Simulation summary

With r²SCAN+rVV10, we obtain for C<sub>12</sub>H<sub>10</sub>Co<sub>2</sub>O<sub>11</sub>S<sub>2</sub> [C2/c, no. 15] a formation energy relative to the convex hull of 159 meV atom⁻¹, a cohesive energy E<sub>c</sub> of 5.09 eV per atom and a mass density of 2.26 g/cc.